First-principles data

Formula	Symmetry	System	Method	Sommerfeld coefficient γ [mJ/(mol K²)]
orthorhombic ScNbP	Pnma	-	PBEsol+DMFT	3.501
orthorhombic Ag3CuRu2	Amm2	-0.75% biaxial strain in the (001) plane	PBEsol+DMFT	44.316
orthorhombic TiMoAl2	Imm2	-	PBEsol+DMFT	6.960
tetragonal PdNi2Ga	P4/mmm	+1.6% biaxial strain in the (110) plane	PBEsol+DMFT	27.600
tetragonal Ta2Co	I4/mcm	-1.6% uniaxial strain along [001]	PBEsol+DMFT	5.670
tetragonal Mn3Fe3PtCo	P4mm	+1.5% biaxial strain in the (001) plane	PBEsol+DMFT	92.16
1T-VSe2	P-3m1	+2% uniaxial strain along [0001]	PBEsol+DMFT	11.784
orthorhombic Hf2Rh2Zn	Immm	-	PBEsol+DMFT	8.510